Calculated properties

formula  symmetry  functional  remark  magnetic moment [μB per formula unit]
cubic CoFe2  Fd-3m, cubic  PBEsol+SOC  another spin order may be lower  5.3
triclinic Si2C2H3Cl5  P-1, triclinic  r2SCAN meta-GGA  -  0.00